Calculated properties

[r2SCAN+U] W2TaAlO8 in P2/c: magnetic moment per atom = 0.00 μB per atom
[DFT-r2SCAN] AlNi3O6 in P-3m1 (remark: the magnetic order is undecided): magnetic moment per atom = 0.30 μB per atom
[DFT-r2SCAN] Sn2Zn3Rb2Sb6 in I-43m: magnetic moment per atom = 0.00 μB per atom
[r2SCAN+U] W2TiO6 in Fdd2: magnetic moment per atom = 0.44 μB per atom